Simulation summary

r2SCAN gives Mg2PtSr [#63] a plasma energy of 4.20 eV, a Fermi-surface rms average of vF of 5.41 ×10⁵ m/s, a product of resistivity and mean free path of 17.6 ×10⁻¹⁶ Ω m², an ωp,min of 3.32 eV, a maximum plasma frequency of 5.08 eV and a best-axis ρλ of 13.2 ×10⁻¹⁶ Ω m².
r2SCAN predicts that HfLa3N4 [#65] has a plasma energy of 4.03 eV, a Fermi-surface rms average of vF of 7.30 ×10⁵ m/s, a product of resistivity and mean free path of 22.1 ×10⁻¹⁶ Ω m², an ωp,min of 3.80 eV, a maximum plasma frequency of 4.18 eV and a best-axis ρλ of 21.3 ×10⁻¹⁶ Ω m².
r2SCAN predicts that Fe4PdTi5 [#123] has a plasma energy of 3.39 eV, a Fermi-surface rms average of vF of 3.10 ×10⁵ m/s, a product of resistivity and mean free path of 16.2 ×10⁻¹⁶ Ω m², an ωp,min of 0.98 eV, a maximum plasma frequency of 4.10 eV and a best-axis ρλ of 11.3 ×10⁻¹⁶ Ω m².
r2SCAN predicts that V2CuAu [P4mm] has a plasma energy of 1.58 eV, a Fermi-surface rms average of vF of 3.40 ×10⁵ m/s, a product of resistivity and mean free path of 71.9 ×10⁻¹⁶ Ω m², an ωp,min of 1.35 eV, a maximum plasma frequency of 1.68 eV and a best-axis ρλ of 64.5 ×10⁻¹⁶ Ω m².